Calculated properties

formula, symmetry, method, result
Pu₂AgRb₃Se₆, "C2/m, no. 12", r2SCAN+rVV10, cell volume V 721.4 Å³; number of formula units Z 2
TiRb₂ClBr₅, "I4mm, no. 107", PET-OMAD-S (machine-learned potential), cell volume V (Z = 2) 552.4 Å³
K₂C₂O₅, "C2, no. 5", r2SCANh, conventional cell volume (Z = 2) 256.5 Å³; volume per atom 14.25 Å³
GaCeO₃, "Pnma, no. 62", r2SCAN+U, cell volume V (20 atoms) 234.2 Å³